We ran DFT (r2SCAN) on Al1 Cu3 S4 (I-42m) and found that its unit cell volume (16 atoms) is 286.3 Å³.